Computed values

Task: estimate the r²SCAN+rVV10 result for Ni(001) on TiO2(001) (anatase structure) (remark: this method failed a lab check: a work of adhesion's change between two substrates).
Answer: work of separation 1.86 J/m², work of adhesion (at most twice the metal's surface energy) 1.86 J/m² and contact angle 111 degrees
In experiments on Ni on TiO2, the work of adhesion is 1.76 J/m² (liquid metal, sessile drop).

Q: What does r²SCAN+rVV10 give for P4/nmm WO3(001) on I41/a AgTcO4(001)?
A: The work of separation is 0.635 J/m², the shortest distance across is 2.22 Å and the interface dipole is 0.737 eV.

Task: estimate the r²SCAN+rVV10 result for Fd-3m ScNi2(100) on Fm-3m Cu(100), fit 2.
Answer: work of separation 3.73 J/m², shortest distance across 2.42 Å and contact potential -0.278 eV

Task: estimate the r²SCAN+rVV10 result for I-42d MgGeP2(001) on P21/c Ca3WO6(001).
Answer: work of separation 1.41 J/m², shortest distance across 1.70 Å and interface dipole 2.74 eV

Q: What does r²SCAN+rVV10 give for a ZrN(100) [Fm-3m]/ZrC(100) [Fm-3m] stack?
A: The work of separation is 4.17 J/m², the shortest distance across is 2.26 Å and the contact potential is -1.78 eV.

Q: What does r²SCAN+rVV10 give for Fm-3m Pt(110) on Fd-3m TiW(111) [bcc (111)], fit 4?
A: The work of separation is 7.51 J/m², the shortest distance across is 2.52 Å and the contact potential is 2.10 eV.

Q: What does r²SCAN+rVV10 give for P63mc BeO(11-20) on P-62m CaAgP(10-10)?
A: The work of separation is 0.61 J/m², the shortest distance across is 2.29 Å and the interface dipole is -0.10 eV.

Q: What does r²SCAN+rVV10 give for a film of Ta(110) on Zr-terminated orthorhombic perovskite-structured SrZrO3(010) (remark: this method failed a lab check: a work of adhesion's change between two substrates)?
A: The work of separation is 1.97 J/m², the work of adhesion (at most twice the metal's surface energy) is 1.97 J/m² and the contact angle is 108 degrees.

Task: estimate the r²SCAN+rVV10 result for a FeCo(110) [Pm-3m]/KLaTe2(11-20) [R-3m] stack (remark: this method failed a lab check: work of separation).
Answer: work of separation 1.48 J/m²